Calculated properties

compound & symmetry & functional & result \\
\hline
O3-NaCrO2 & R-3m & r2SCAN+rVV10 & volume of the unit cell (hexagonal axes, 12 atoms) 120.0 Å³ \\
PbZrI₆ & R3 & rev-vdW-DF2 & cell volume (hexagonal axes) 989.5 Å³; number of formula units Z 3 \\
Sb₂Se & P4/nmm & r2SCAN+D3(BJ) & volume of the unit cell 168.9 Å³; number of formula units Z 2 \\
MgCdCu₄ & I4̄m2 & MACE-MPA-0 (machine-learned potential) & unit-cell volume (12 atoms) 176.4 Å³ \\
Cs23Ti12O35 & Cm & r2SCAN+U & unit cell volume (140 atoms) 3276 Å³ \\
Fe₂Co₅Zn & I4/mmm & MACE-MPA-0 (machine-learned potential) & volume of the conventional unit cell 187.1 Å³; number of atoms in the cell 16 \\
BeHg3S4 & Amm2 & DFT (r2SCAN) & volume of the conventional unit cell 364.4 Å³; number of formula units Z 2 \\
IrIn₂ & Fm3̄m & vdW-DF-C09 & cell volume V (12 atoms) 257.6 Å³; volume per atom 21.47 Å³ \\
SrCaTi₂O₆ & Pbcm & r2SCAN+rVV10 & cell volume V 460.4 Å³; number of atoms in the cell 40 \\
RbMn₄S₈ & R3̄m & DFT (r2SCAN) & volume of the conventional unit cell (hexagonal axes, 39 atoms) 987.1 Å³; volume per atom 25.31 Å³ \\
HfCoNiSi2 & I-4m2 & DFT-PBEsol & unit cell volume (Z = 2) 130.8 Å³ \\
SrRh₂Ga₂ & Fddd & DFT (r2SCAN) & cell volume V 815.3 Å³; number of atoms in the cell 40 \\
InSc3O6 & R-3 & DFT-PBEsol & unit cell volume (hexagonal axes) 376.4 Å³; number of atoms in the cell 30 \\
LiN & Pmmm & DFT (r2SCAN) & unit cell volume (Z = 6) 112.0 Å³ \\
B2 HfRu & Pm-3m & revTPSS & unit-cell volume (Z = 1) 33.08 Å³ \\
InGa₂As₂P & P3m1 & PBEsol+D3(BJ) & unit-cell volume (6 atoms) 138.8 Å³ \\